Computed values

IrPt3 (No. 47) by r²SCAN -> lowest zone-center optical phonon frequency (negative if imaginary) 78.36 cm⁻¹, average linear CTE at 300 K 8.400 ×10⁻⁶ K⁻¹, Grüneisen constant γ at 300 K 2.701, heat capacity at 300 K under constant pressure 102.72 J/(mol K), entropy S at T = 298.15 K 161.60 J/(mol K)
L10 VRh by r²SCAN -> E_hull 43 meV atom⁻¹, cohesive energy 5.46 eV/atom, total DOS at the Fermi energy 1.04 per eV per atom, band value of the electronic specific heat coefficient 4.90 mJ/(mol K²), mass density 9.53 g/cm^3
MgPdAs (No. 216) by r²SCAN -> E_hull 44 meV atom⁻¹, cohesive energy 3.49 eV/atom, total DOS at the Fermi energy 0.46 per eV per atom, band value of the electronic specific heat coefficient 3.21 mJ/(mol K²), mass density 6.21 g/cm^3
Pd2NiAl (No. 225) by r²SCAN -> E_hull 91 meV atom⁻¹, cohesive energy 4.64 eV/atom, total DOS at the Fermi energy 0.58 per eV per atom, band value of the electronic specific heat coefficient 5.44 mJ/(mol K²), mass density 9.29 g/cm^3
BaLa(BO3)2 (No. 15) by r²SCAN -> heat capacity Cv at 50 K 51 J/(mol K), heat capacity Cv at 100 K 101 J/(mol K), heat capacity Cv at 200 K 151 J/(mol K), heat capacity Cv at 298 K 178 J/(mol K), heat capacity Cv at 600 K 219 J/(mol K), heat capacity Cv at 1000 K 237 J/(mol K)
ScNiB2 (Pnma) by r²SCAN -> E_hull 34 meV atom⁻¹, cohesive energy 5.96 eV/atom, total DOS at the Fermi energy 0.35 per eV per atom, band value of the electronic specific heat coefficient 3.32 mJ/(mol K²), mass density 5.05 g/cm^3
MgHf5N6 (C2/m) by r²SCAN -> E_hull 22 meV atom⁻¹, cohesive energy 7.02 eV/atom, total DOS at the Fermi energy 0.23 per eV per atom, band value of the electronic specific heat coefficient 6.5 mJ/(mol K²), mass density 12.17 g/cm^3, energy of formation including the spin-orbit interaction -1.829 eV/atom
V4Cr5 (No. 139) by r²SCAN -> E_hull 55 meV atom⁻¹, cohesive energy 3.96 eV/atom, total DOS at the Fermi energy 0.94 per eV per atom, band value of the electronic specific heat coefficient 19.89 mJ/(mol K²), mass density 6.73 g/cm^3
YScO3 (R3c) by GGA-PBEsol -> entropy S at T = 298.15 K 93.85 J/(mol K)
Hf4PdZn3 (No. 123) by r²SCAN -> E_hull 50 meV atom⁻¹, cohesive energy 4.56 eV/atom, total DOS at the Fermi energy 0.51 per eV per atom, band value of the electronic specific heat coefficient 9.68 mJ/(mol K²), mass density 11.87 g/cm^3, energy of formation including the spin-orbit interaction -0.316 eV/atom
Sc3TiO2 (No. 194), at 6 GPa by PBEsol+DMFT -> γ 7.764 mJ/(mol K²)
Gd3GaO6 (No. 36) by harmonic phonons in HSE06 (as a correction to r2SCAN's, with PBEsol's Born charges) -> vibrational entropy at 298 K (HSE06) 221 J/(mol K), heat capacity at 298 K in the harmonic approximation (HSE06) 201 J/(mol K), upper-to-lower edge frequency ratio of the lowest phonon band gap (HSE06, 1 if no gap) 1.09, maximum HSE06 phonon frequency at Γ (no NAC) 672 cm⁻¹, HSE06 imaginary soft-mode frequency (most negative value, 0 if none) 0 cm⁻¹, lowest zone-center optical phonon frequency (HSE06, imaginary shown as negative) 71 cm⁻¹
Sc2MgZr2 (P-3m1) by r²SCAN -> E_hull 45 meV atom⁻¹, cohesive energy 4.21 eV/atom, total DOS at the Fermi energy 0.74 per eV per atom, band value of the electronic specific heat coefficient 8.70 mJ/(mol K²), mass density 4.10 g/cm^3
Fe3SnGe (R-3m) by PBEsol+DMFT -> γ 104.90 mJ/(mol K²)
Sr4SbP2 (No. 122) by r2SCAN+rVV10 -> E_hull 84 meV atom⁻¹, cohesive energy 3.73 eV/atom, total DOS at the Fermi energy 0.85 per eV per atom, band value of the electronic specific heat coefficient 14.00 mJ/(mol K²), mass density 4.17 g/cm^3, energy of formation including the spin-orbit interaction -1.206 eV/atom
BaAuBi2 (No. 63) by r2SCAN+rVV10 -> E_hull 58 meV atom⁻¹, cohesive energy 3.41 eV/atom, total DOS at the Fermi energy 0.38 per eV per atom, band value of the electronic specific heat coefficient 3.60 mJ/(mol K²), mass density 9.67 g/cm^3, energy of formation including the spin-orbit interaction -0.615 eV/atom
Sc2ZrPdCu2Al3 (Amm2) by r²SCAN -> E_hull 20 meV atom⁻¹, cohesive energy 4.65 eV/atom, total DOS at the Fermi energy 0.68 per eV per atom, band value of the electronic specific heat coefficient 14.31 mJ/(mol K²), mass density 5.39 g/cm^3
Y2Cr4Zn3C3 (No. 15) by r²SCAN -> E_hull 14 meV atom⁻¹, cohesive energy 4.37 eV/atom, total DOS at the Fermi energy 0.38 per eV per atom, band value of the electronic specific heat coefficient 10.8 mJ/(mol K²), mass density 6.27 g/cm^3
La2PdI2 (No. 166) by r2SCAN+rVV10 -> E_hull 44 meV atom⁻¹, cohesive energy 4.44 eV/atom, total DOS at the Fermi energy 0.19 per eV per atom, band value of the electronic specific heat coefficient 2.30 mJ/(mol K²), mass density 5.98 g/cm^3, energy of formation including the spin-orbit interaction -1.268 eV/atom
Y2Rh5Zn2Sb (No. 127) by r²SCAN -> E_hull 20 meV atom⁻¹, cohesive energy 4.82 eV/atom, total DOS at the Fermi energy 0.43 per eV per atom, band value of the electronic specific heat coefficient 10.1 mJ/(mol K²), mass density 9.34 g/cm^3, energy of formation including the spin-orbit interaction -0.718 eV/atom
CaYRu4 (No. 216) by r²SCAN -> E_hull 59 meV atom⁻¹, cohesive energy 5.33 eV/atom, total DOS at the Fermi energy 0.92 per eV per atom, band value of the electronic specific heat coefficient 12.96 mJ/(mol K²), mass density 8.26 g/cm^3
LiCu6Al6 (No. 71) by r²SCAN -> E_hull 0.0 meV atom⁻¹, cohesive energy 3.82 eV/atom, total DOS at the Fermi energy 0.33 per eV per atom, band value of the electronic specific heat coefficient 10.0 mJ/(mol K²), mass density 5.11 g/cm^3
YSc2In (No. 123) by r²SCAN -> E_hull 42 meV atom⁻¹, cohesive energy 3.98 eV/atom, total DOS at the Fermi energy 0.81 per eV per atom, band value of the electronic specific heat coefficient 7.68 mJ/(mol K²), mass density 4.84 g/cm^3
PdPtTe2 (No. 47) by PBEsol+DMFT -> γ 1.564 mJ/(mol K²)